We ran r²SCAN+rVV10 on the calcium magnesium bromide Ca3MgBr8 (R-3m) and found that its energy above the convex hull is 13 meV/atom, its cohesion energy is 3.83 eV/atom and its mass density is 3.51 g cm⁻³.
When CaAuIn5 (P4/mmm) is calculated with r2SCAN, the ΔH_f is -0.3 eV/atom.